First-principles data

| crystal | space group | method | mean phonon frequency [cm-1] | T_D derived from the average phonon frequency [K] | maximum phonon gap [cm-1] | ZPE [meV/atom] | specific heat at constant volume at 298 K [kJ/(kg K)] |
|---|---|---|---|---|---|---|---|
| Li3NaSi6 | No. 62 | DFT-r2SCAN | 273 | 523 | 0 | 50.7 | 1.00 |